DFT results

Calculations on GeSi (space group P-3m1) (temperature: 300) with Boltzmann equation in PET-MAD, on a structure that the potential relaxed and DFT didn't yield a directionally averaged lattice contribution to the thermal conductivity at 300 K (MLFF + BTE) of 33.14 W m⁻¹ K⁻¹, a Tr(κ_L)/3 of the isotope-pure crystal at 300 K from the phonon Boltzmann equation with an ML interatomic potential of 37.08 W m⁻¹ K⁻¹, a phonon ⟨Γ/ω⟩ at 300 K (MLIP, BTE) of 0.37 %, a κ_C/(κ_P + κ_C) at 300 K (phonon BTE, ML potential) of 2.88 %, a MLIP-BTE ratio of four-phonon to total scattering for heat-conducting modes at T = 300 K of 6.9 % and a phonon MFP at 50% of cumulative κ_L at 300 K from the Boltzmann transport equation with an MLIP of 107.5 nm.
Calculations on quadruple perovskite CaCu3Ti4O12 (temperature: 300) with Boltzmann equation in PET-OMat, on a structure that the potential relaxed and DFT didn't (remark: without scattering by spins) yield a directionally averaged lattice contribution to the thermal conductivity at 300 K (MLFF + BTE) of 3.91 W m⁻¹ K⁻¹, a phonon thermal conductivity in the direction of highest conductivity at 300 K from Boltzmann transport calculations with an ML potential of 3.91 W m⁻¹ K⁻¹, a phonon thermal conductivity κ_ph in the direction where it is lowest, from the Boltzmann equation with an ML potential at 300 K of 3.91 W m⁻¹ K⁻¹, a lattice thermal conductivity anisotropy ratio κ_max/κ_min at 300 K (BTE, machine-learned potential) of 1.00, a Tr(κ_L)/3 of the isotope-pure crystal at 300 K from the phonon Boltzmann equation with an ML interatomic potential of 3.93 W m⁻¹ K⁻¹ and an a-axis lattice thermal conductivity at 300 K (BTE, machine-learned potential) of 3.91 W m⁻¹ K⁻¹.
Calculations on Cs3TlCu4Ge4Se12 (space group P4cc) (temperature: 300) with Boltzmann equation in PET-MAD, on a structure that the potential relaxed and DFT didn't yield a directionally averaged lattice contribution to the thermal conductivity at 300 K (MLFF + BTE) of 0.32 W m⁻¹ K⁻¹, a phonon thermal conductivity in the direction of highest conductivity at 300 K from Boltzmann transport calculations with an ML potential of 0.58 W m⁻¹ K⁻¹, a phonon thermal conductivity κ_ph in the direction where it is lowest, from the Boltzmann equation with an ML potential at 300 K of 0.19 W m⁻¹ K⁻¹, a lattice thermal conductivity anisotropy ratio κ_max/κ_min at 300 K (BTE, machine-learned potential) of 3.13, a Tr(κ_L)/3 of the isotope-pure crystal at 300 K from the phonon Boltzmann equation with an ML interatomic potential of 0.32 W m⁻¹ K⁻¹ and a phonon ⟨Γ/ω⟩ at 300 K (MLIP, BTE) of 7.58 %.
Calculations on Ag4SiO4 (space group P42/n) (temperature: 300) with Boltzmann equation in PET-MAD, on a structure that the potential relaxed and DFT didn't yield a directionally averaged lattice contribution to the thermal conductivity at 300 K (MLFF + BTE) of 1.03 W m⁻¹ K⁻¹, a phonon thermal conductivity in the direction of highest conductivity at 300 K from Boltzmann transport calculations with an ML potential of 1.15 W m⁻¹ K⁻¹, a phonon thermal conductivity κ_ph in the direction where it is lowest, from the Boltzmann equation with an ML potential at 300 K of 0.80 W m⁻¹ K⁻¹, a lattice thermal conductivity anisotropy ratio κ_max/κ_min at 300 K (BTE, machine-learned potential) of 1.44, a Tr(κ_L)/3 of the isotope-pure crystal at 300 K from the phonon Boltzmann equation with an ML interatomic potential of 1.03 W m⁻¹ K⁻¹ and a phonon ⟨Γ/ω⟩ at 300 K (MLIP, BTE) of 5.50 %.
With Boltzmann equation in PET-OMat, on a structure that the potential relaxed and DFT didn't, we obtain for CuV2O6 (space group P-1) (temperature: 300) a directionally averaged lattice contribution to the thermal conductivity at 300 K (MLFF + BTE) of 3.90 W m⁻¹ K⁻¹, a phonon thermal conductivity in the direction of highest conductivity at 300 K from Boltzmann transport calculations with an ML potential of 5.43 W m⁻¹ K⁻¹, a phonon thermal conductivity κ_ph in the direction where it is lowest, from the Boltzmann equation with an ML potential at 300 K of 2.21 W m⁻¹ K⁻¹, a lattice thermal conductivity anisotropy ratio κ_max/κ_min at 300 K (BTE, machine-learned potential) of 2.46, a Tr(κ_L)/3 of the isotope-pure crystal at 300 K from the phonon Boltzmann equation with an ML interatomic potential of 3.91 W m⁻¹ K⁻¹ and a phonon ⟨Γ/ω⟩ at 300 K (MLIP, BTE) of 3.14 %.
With Boltzmann equation in PET-OMat, on a structure that the potential relaxed and DFT didn't, we obtain for CuTiO3 (space group P-1) (temperature: 300) a directionally averaged lattice contribution to the thermal conductivity at 300 K (MLFF + BTE) of 8.44 W m⁻¹ K⁻¹, a Tr(κ_L)/3 of the isotope-pure crystal at 300 K from the phonon Boltzmann equation with an ML interatomic potential of 8.48 W m⁻¹ K⁻¹, a phonon ⟨Γ/ω⟩ at 300 K (MLIP, BTE) of 3.23 %, a κ_C/(κ_P + κ_C) at 300 K (phonon BTE, ML potential) of 5.90 %, a MLIP-BTE ratio of four-phonon to total scattering for heat-conducting modes at T = 300 K of 5.6 % and a phonon MFP at 50% of cumulative κ_L at 300 K from the Boltzmann transport equation with an MLIP of 47.4 nm.
With Boltzmann equation in PET-MAD, on a structure that the potential relaxed and DFT didn't, we obtain for ZnNiO3 (space group R-3) (temperature: 300) a directionally averaged lattice contribution to the thermal conductivity at 300 K (MLFF + BTE) of 10.58 W m⁻¹ K⁻¹, a phonon thermal conductivity in the direction of highest conductivity at 300 K from Boltzmann transport calculations with an ML potential of 11.82 W m⁻¹ K⁻¹, a phonon thermal conductivity κ_ph in the direction where it is lowest, from the Boltzmann equation with an ML potential at 300 K of 8.10 W m⁻¹ K⁻¹, a lattice thermal conductivity anisotropy ratio κ_max/κ_min at 300 K (BTE, machine-learned potential) of 1.46, a Tr(κ_L)/3 of the isotope-pure crystal at 300 K from the phonon Boltzmann equation with an ML interatomic potential of 10.83 W m⁻¹ K⁻¹ and a phonon ⟨Γ/ω⟩ at 300 K (MLIP, BTE) of 1.29 %.
With Boltzmann equation in PET-OMat, on a structure that the potential relaxed and DFT didn't, we obtain for VSbO4 (space group I41md) (temperature: 300, grain: 50) (remark: without scattering by spins) a directionally averaged lattice contribution to the thermal conductivity at 300 K (MLFF + BTE) of 24.87 W m⁻¹ K⁻¹, a phonon thermal conductivity in the direction of highest conductivity at 300 K from Boltzmann transport calculations with an ML potential of 30.44 W m⁻¹ K⁻¹, a phonon thermal conductivity κ_ph in the direction where it is lowest, from the Boltzmann equation with an ML potential at 300 K of 22.08 W m⁻¹ K⁻¹, a lattice thermal conductivity anisotropy ratio κ_max/κ_min at 300 K (BTE, machine-learned potential) of 1.38, a Tr(κ_L)/3 of the isotope-pure crystal at 300 K from the phonon Boltzmann equation with an ML interatomic potential of 25.03 W m⁻¹ K⁻¹ and an a-axis lattice thermal conductivity at 300 K (BTE, machine-learned potential) of 22.08 W m⁻¹ K⁻¹.
With Boltzmann equation in PET-MAD, on a structure that the potential relaxed and DFT didn't, we obtain for BeB2S4 (space group I-42m) (temperature: 300) a directionally averaged lattice contribution to the thermal conductivity at 300 K (MLFF + BTE) of 66.90 W m⁻¹ K⁻¹, a phonon thermal conductivity in the direction of highest conductivity at 300 K from Boltzmann transport calculations with an ML potential of 77.50 W m⁻¹ K⁻¹, a phonon thermal conductivity κ_ph in the direction where it is lowest, from the Boltzmann equation with an ML potential at 300 K of 45.69 W m⁻¹ K⁻¹, a lattice thermal conductivity anisotropy ratio κ_max/κ_min at 300 K (BTE, machine-learned potential) of 1.70, a Tr(κ_L)/3 of the isotope-pure crystal at 300 K from the phonon Boltzmann equation with an ML interatomic potential of 70.35 W m⁻¹ K⁻¹ and a phonon ⟨Γ/ω⟩ at 300 K (MLIP, BTE) of 0.37 %.
With Boltzmann equation in PET-MAD, on a structure that the potential relaxed and DFT didn't, we obtain for ZnSnN2 (space group Pmc21) (temperature: 300) a directionally averaged lattice contribution to the thermal conductivity at 300 K (MLFF + BTE) of 54.52 W m⁻¹ K⁻¹, a phonon thermal conductivity in the direction of highest conductivity at 300 K from Boltzmann transport calculations with an ML potential of 60.23 W m⁻¹ K⁻¹, a phonon thermal conductivity κ_ph in the direction where it is lowest, from the Boltzmann equation with an ML potential at 300 K of 47.89 W m⁻¹ K⁻¹, a lattice thermal conductivity anisotropy ratio κ_max/κ_min at 300 K (BTE, machine-learned potential) of 1.26, a Tr(κ_L)/3 of the isotope-pure crystal at 300 K from the phonon Boltzmann equation with an ML interatomic potential of 63.41 W m⁻¹ K⁻¹ and a phonon ⟨Γ/ω⟩ at 300 K (MLIP, BTE) of 0.46 %.
Calculations on RhNbO4 (space group I41md) (temperature: 300) with Boltzmann equation in PET-MAD, on a structure that the potential relaxed and DFT didn't yield a directionally averaged lattice contribution to the thermal conductivity at 300 K (MLFF + BTE) of 9.07 W m⁻¹ K⁻¹, a phonon thermal conductivity in the direction of highest conductivity at 300 K from Boltzmann transport calculations with an ML potential of 9.99 W m⁻¹ K⁻¹, a phonon thermal conductivity κ_ph in the direction where it is lowest, from the Boltzmann equation with an ML potential at 300 K of 8.61 W m⁻¹ K⁻¹, a lattice thermal conductivity anisotropy ratio κ_max/κ_min at 300 K (BTE, machine-learned potential) of 1.16, a Tr(κ_L)/3 of the isotope-pure crystal at 300 K from the phonon Boltzmann equation with an ML interatomic potential of 9.08 W m⁻¹ K⁻¹ and a phonon ⟨Γ/ω⟩ at 300 K (MLIP, BTE) of 1.95 %.
With Boltzmann equation in PET-OMat, on a structure that the potential relaxed and DFT didn't, we obtain for Pb2Mn3O8 (space group C2/m) (temperature: 300) a directionally averaged lattice contribution to the thermal conductivity at 300 K (MLFF + BTE) of 4.97 W m⁻¹ K⁻¹, a phonon thermal conductivity in the direction of highest conductivity at 300 K from Boltzmann transport calculations with an ML potential of 7.78 W m⁻¹ K⁻¹, a phonon thermal conductivity κ_ph in the direction where it is lowest, from the Boltzmann equation with an ML potential at 300 K of 1.62 W m⁻¹ K⁻¹, a lattice thermal conductivity anisotropy ratio κ_max/κ_min at 300 K (BTE, machine-learned potential) of 4.79, a Tr(κ_L)/3 of the isotope-pure crystal at 300 K from the phonon Boltzmann equation with an ML interatomic potential of 4.98 W m⁻¹ K⁻¹ and a phonon ⟨Γ/ω⟩ at 300 K (MLIP, BTE) of 1.40 %.